Simulation summary

When SbBr4Cl (space group #2) (gap: HSE06, wavelength: 589, thickness: 500) is calculated with an independent-particle absorption spectrum (r2SCAN+D4, shifted to HSE06's gap), the calculated absorption onset relative to the band gap is 0.09 eV, the refractive index at 589 nm is 2.86 and the double refraction for 589 nm light is 1.048. When Pt3Pd4Na2S8 (space group #71) (gap: HSE06, wavelength: 2000, thickness: 500) is calculated with an independent-particle absorption spectrum (r2SCAN+rVV10, shifted to HSE06's gap), the calculated absorption onset relative to the band gap is 0.47 eV, the polarization anisotropy of the absorption onset is 0.62 eV, the abs. coeff. (2000 nm) is 0.00 per μm and the theoretical maximum solar cell efficiency for a film 500 nm thick is 19.6 %. When AlCuSi2As4 (space group #82) (gap: HSE06, wavelength: 589, thickness: 500) is calculated with an independent-particle absorption spectrum (r2SCAN, shifted to HSE06's gap), the calculated absorption onset relative to the band gap is 0.46 eV, the polarization anisotropy of the absorption onset is 0.08 eV, the abs. coeff. (589 nm) is 2.79 per μm, the theoretical maximum solar cell efficiency for a film 500 nm thick is 19.1 %, the refractive index at 589 nm is 4.08 and the double refraction for 589 nm light is 0.105. When BaS2C2N2 (space group #15) (gap: HSE06, wavelength: 589, thickness: 500) is calculated with an independent-particle absorption spectrum (r2SCAN, shifted to HSE06's gap), the calculated absorption onset relative to the band gap is 0.30 eV, the polarization anisotropy of the absorption onset is 0.32 eV, the abs. coeff. (589 nm) is 0.00 per μm, the theoretical maximum solar cell efficiency for a film 500 nm thick is 0.0 %, the refractive index at 589 nm is 1.95 and the double refraction for 589 nm light is 0.701. When ordered TlI1.5Br0.5 (space group #107) (gap: HSE06, wavelength: 1550, thickness: 500) is calculated with an independent-particle absorption spectrum (r2SCAN+rVV10, shifted to HSE06's gap), the calculated absorption onset relative to the band gap is 0.39 eV, the polarization anisotropy of the absorption onset is 0.00 eV, the abs. coeff. (1550 nm) is 0.00 per μm, the theoretical maximum solar cell efficiency for a film 500 nm thick is 9.9 %, the refractive index at 1550 nm is 2.58 and the double refraction for 1550 nm light is 1.099. When ordered Ga0.5Al0.5Se (space group #160) (gap: HSE06, wavelength: 589, thickness: 500) is calculated with an independent-particle absorption spectrum (r2SCAN, shifted to HSE06's gap), the calculated absorption onset relative to the band gap is 0.59 eV, the polarization anisotropy of the absorption onset is 1.00 eV, the abs. coeff. (589 nm) is 0.00 per μm, the theoretical maximum solar cell efficiency for a film 500 nm thick is 10.9 %, the refractive index at 589 nm is 2.83 and the double refraction for 589 nm light is 0.007. When RbGeH3 (space group #62) (gap: HSE06, wavelength: 589, thickness: 500) is calculated with an independent-particle absorption spectrum (r2SCAN+rVV10, shifted to HSE06's gap), the calculated absorption onset relative to the band gap is 0.13 eV, the refractive index at 589 nm is 1.99 and the double refraction for 589 nm light is 0.055. We ran an independent-particle absorption spectrum (r2SCAN, shifted to HSE06's gap) on BaS2 (space group I4/mcm) (gap: HSE06, wavelength: 589, thickness: 500) and found that its calculated absorption onset relative to the band gap is 0.51 eV, its refractive index at 589 nm is 2.32 and its double refraction for 589 nm light is 0.195.